Crystal & Symmetry & Theory & Result \\
\hline
rhombohedral AlSiPN4 & R-3, rhombohedral & r2SCAN & ρ 3.20 g/cm3; cohesive energy (E_coh) 5.54 eV/atom \\
cubic CaMgAgGa & F-43m, cubic & r2SCAN & Ag 4d PDOS per atom integrated over occupied states 9.9; mean energy of the filled silver 4d states measured from the Fermi level -4.95 eV; Ga 4s PDOS per atom integrated over occupied states 1.6; mean energy of the filled gallium 4s states measured from the Fermi level -5.89 eV; Ga 4p PDOS per atom integrated over occupied states 3.3; mean energy of the filled gallium 4p states measured from the Fermi level -1.71 eV \\
rhombohedral Rb2Zr(IO3)6 & R-3, rhombohedral & r2SCAN & single-axis rms displacement u_rms (Rb, 298 K) 0.138 Å; single-axis rms displacement u_rms (Zr, 298 K) 0.096 Å; single-axis rms displacement u_rms (I, 298 K) 0.102 Å; single-axis rms displacement u_rms (O, 298 K) 0.136 Å \\
Ca4Cu2Al3 & C2/m & r2SCAN & unscreened plasma energy of the conduction electrons 3.45 eV; lowest of the three principal unscreened plasma energies 2.87 eV; first (lowest) plasmon energy 11.38 eV; Q_LSP (−ε′/ε″) at 633 nm 0.71; fraction of incident sunlight absorbed by an opaque specimen 36 %; T_vis of a 10 nm film 36 % \\
rhombohedral BiTi6S13Cl & R3, rhombohedral & HSE06+D3 & average volume per atom 21 Å³ per atom \\
orthorhombic ordered Rb0.75K0.25I & Cmmm, orthorhombic & HSE06 & average volume per atom 50 Å³ per atom \\
Mg5AgZn4 & P4/mmm & r2SCAN & Ag 4d contribution to N(E_F) in states per eV per Ag atom 0.025; Zn 3d contribution to N(E_F) in states per eV per Zn atom 0.004 \\
monoclinic MgZn(SO4)2 & P21/c, monoclinic & r2SCAN & B/G 1.74; longitudinal wave velocity 6.28 km/s; transverse acoustic velocity 3.58 km/s; Debye sound velocity v_D 3.98 km/s; characteristic Debye temperature Θ 526 K; minimum lattice thermal conductivity 1.5 W m-1 K-1 \\